Computed values

DFT-r2SCAN gives Cu2AuIn (P4/mmm) a lowest optical-branch frequency at the BZ center (negative for an imaginary mode) of 56.81 cm⁻¹.
DFT-r2SCAN gives Ga7As6Sb (No. 119) a lowest optical-branch frequency at the BZ center (negative for an imaginary mode) of 45.48 cm⁻¹, an isotropic average of the lattice thermal conductivity tensor at 300 K of 24.86 W/m·K, a lattice thermal conductivity perpendicular to the c axis at 300 K of 28.84 W/m·K and a direction-averaged lattice contribution to the thermal conductivity at 300 K with every element isotopically pure of 25.40 W/m·K.
DFT-r2SCAN predicts that SnGe3C8 (P3m1) has a lowest optical-branch frequency at the BZ center (negative for an imaginary mode) of 72.97 cm⁻¹.
MACE-MPA-0 (machine-learned potential) gives Co3MgC (No. 221) (constrained to the Co3ZnC lattice) a lowest optical-branch frequency at the BZ center (negative for an imaginary mode) of 133.6 cm⁻¹.
DFT-PBEsol predicts that TiGeO4 (No. 12) has a lowest optical-branch frequency at the BZ center (negative for an imaginary mode) of 113.0 cm⁻¹, an isotropic average of the lattice thermal conductivity tensor at 300 K of 12.24 W/m·K and a direction-averaged lattice contribution to the thermal conductivity at 300 K with every element isotopically pure of 12.35 W/m·K.
rVV10+SOC gives MgIrCuGa (No. 216) a lowest optical-branch frequency at the BZ center (negative for an imaginary mode) of 105.6 cm⁻¹.
DFT-PBEsol gives Pb4HgSTe4 (No. 166) a lowest optical-branch frequency at the BZ center (negative for an imaginary mode) of 29.04 cm⁻¹.
Stillinger-Weber (force field) gives Hg4Zn2S3Se3 (No. 156) a lowest optical-branch frequency at the BZ center (negative for an imaginary mode) of 27.01 cm⁻¹.
r2SCAN+D3(BJ) gives VClBr3 (No. 31) (pressurized to 1 GPa) a lowest optical-branch frequency at the BZ center (negative for an imaginary mode) of -286.7 cm⁻¹.
DFT-PBEsol predicts that VPd3 (Pm-3m) has a lowest optical-branch frequency at the BZ center (negative for an imaginary mode) of 142.3 cm⁻¹.
HSE06+D3(BJ) predicts that ferrous sulfide (No. 129) (ε_[100] = +2%, uniaxial) has a lowest optical-branch frequency at the BZ center (negative for an imaginary mode) of 268.6 cm⁻¹.
PBEsol+D4 gives Ca3SeC3 (No. 65) (ε_[010] = +0.5%, uniaxial) a lowest optical-branch frequency at the BZ center (negative for an imaginary mode) of 45.91 cm⁻¹.
PET-OMAD-S (machine-learned potential) predicts that Ni6In5Sn (No. 155) (+0.75% [0001]/[1-100] shear strain) has a lowest optical-branch frequency at the BZ center (negative for an imaginary mode) of 56.22 cm⁻¹.
DFT-r2SCAN predicts that HgZn5S5Se (P3m1) has a lowest optical-branch frequency at the BZ center (negative for an imaginary mode) of 25.20 cm⁻¹, an isotropic average of the lattice thermal conductivity tensor at 300 K of 3.223 W/m·K, a lattice thermal conductivity perpendicular to the c axis at 300 K of 4.342 W/m·K and a direction-averaged lattice contribution to the thermal conductivity at 300 K with every element isotopically pure of 3.335 W/m·K.
DFT-PBEsol predicts that ordered SrTe0.6S0.2Se0.2 (No. 8) has a lowest optical-branch frequency at the BZ center (negative for an imaginary mode) of 54.63 cm⁻¹.
PET-OMat-S (machine-learned potential) predicts that Cu3AsSe4 (No. 215) (pressurized to 1.5 GPa) has a lowest optical-branch frequency at the BZ center (negative for an imaginary mode) of 48.03 cm⁻¹.
GAM gives ordered Sc0.25In0.25Al0.5N (No. 160) a lowest optical-branch frequency at the BZ center (negative for an imaginary mode) of 105.6 cm⁻¹.
DFT-PBEsol predicts that AgAlO2 (P63/mmc) has a lowest optical-branch frequency at the BZ center (negative for an imaginary mode) of 48.59 cm⁻¹, an isotropic average of the lattice thermal conductivity tensor at 300 K of 41.97 W/m·K, a lattice thermal conductivity perpendicular to the c axis at 300 K of 45.03 W/m·K, a c-axis phonon thermal conductivity κ_ph at T = 300 K of 35.84 W/m·K and a direction-averaged lattice contribution to the thermal conductivity at 300 K with every element isotopically pure of 42.49 W/m·K.
DFT-HSE06 gives C40 CrSi2 (P6222) (-2% biaxial strain in the (0001) plane) a lowest optical-branch frequency at the BZ center (negative for an imaginary mode) of 225.2 cm⁻¹.
PET-OMAD-S (machine-learned potential) gives TaW4 (No. 166) (+2% biaxial strain parallel to (11-20)) a lowest optical-branch frequency at the BZ center (negative for an imaginary mode) of 144.5 cm⁻¹.
HISS gives pyrite-type SnO2 (Pa-3) (+2.25% shear strain between [110] and [001]) a lowest optical-branch frequency at the BZ center (negative for an imaginary mode) of 121.5 cm⁻¹.
As measured, CdS (P63mc) has a thermal conductivity of 0.16 W/(cm K), or 16 W/(m K) (wurtzite, 298 K), a thermal conductivity of 14 W/(m K) (greenockite, in the basal plane) and a thermal conductivity of 0.2 W/(cm K) (wurtzite, along c). DFT-PBEsol gives wurtzite cadmium(II) sulfide (No. 186) a lowest optical-branch frequency at the BZ center (negative for an imaginary mode) of 41.82 cm⁻¹, an isotropic average of the lattice thermal conductivity tensor at 300 K of 14.51 W/m·K, a lattice thermal conductivity perpendicular to the c axis at 300 K of 14.31 W/m·K, a c-axis phonon thermal conductivity κ_ph at T = 300 K of 14.90 W/m·K and a direction-averaged lattice contribution to the thermal conductivity at 300 K with every element isotopically pure of 15.27 W/m·K.
PET-MAD-S 1.6 (machine-learned potential) gives LaInF6 (No. 225) a lowest optical-branch frequency at the BZ center (negative for an imaginary mode) of -40.34 cm⁻¹.
DFT-r2SCAN predicts that Y2Ni4SnSi3 (Amm2) has a lowest optical-branch frequency at the BZ center (negative for an imaginary mode) of 94.68 cm⁻¹.
DFT-PBEsol gives CaYNi2 (No. 123) (constrained to the CaYPt2 lattice) a lowest optical-branch frequency at the BZ center (negative for an imaginary mode) of 77.25 cm⁻¹.
MACE-MPA-0 (machine-learned potential) predicts that Al2GaP2As (No. 107) has a lowest optical-branch frequency at the BZ center (negative for an imaginary mode) of 59.95 cm⁻¹.
DFT-r2SCAN gives Cu2HgSiS4 (No. 121) a lowest optical-branch frequency at the BZ center (negative for an imaginary mode) of 44.79 cm⁻¹, an isotropic average of the lattice thermal conductivity tensor at 300 K of 1.871 W/m·K, a lattice thermal conductivity perpendicular to the c axis at 300 K of 2.180 W/m·K and a direction-averaged lattice contribution to the thermal conductivity at 300 K with every element isotopically pure of 1.880 W/m·K.
PET-MAD-S 1.6 (machine-learned potential) predicts that L12 titanium trialuminide (+1% biaxial strain parallel to (001), zero out-of-plane strain) has a lowest optical-branch frequency at the BZ center (negative for an imaginary mode) of 272.9 cm⁻¹.
PET-MAD-S 1.6+D3(BJ) (machine-learned potential) predicts that SiC (Cmmm) has a lowest optical-branch frequency at the BZ center (negative for an imaginary mode) of 279.8 cm⁻¹.
DFT-r2SCAN predicts that AgZn2InO4 (I-42m) (-3% uniaxial strain along [110]) has a lowest optical-branch frequency at the BZ center (negative for an imaginary mode) of 46.75 cm⁻¹.
PET-OMat-S (machine-learned potential) predicts that RuCu (No. 141) has a lowest optical-branch frequency at the BZ center (negative for an imaginary mode) of 151.4 cm⁻¹.
PET-MAD-S 1.6 (machine-learned potential) gives CdSiH6 (No. 148) a lowest optical-branch frequency at the BZ center (negative for an imaginary mode) of 197.6 cm⁻¹.